{"compound": "C₁₂H₁₂CoS", "space_group": "No. 5", "method": "HSE06", "calculated band gap [eV]": 2.18}
{"compound": "TmTlS₂", "space_group": "No. 166", "method": "r2SCAN+rVV10", "mean on site force constant (Tl) [N/m]": 27, "mean on site force constant (Tm) [N/m]": 139, "mean on site force constant (S) [N/m]": 98}